DFT results

r²SCAN+U, an upper bound predicts that beta′-MoO3 has a potential well depth ΔE of the polar state of 0.0 meV/atom and a ferroelectric switching barrier of 0.0 meV/atom.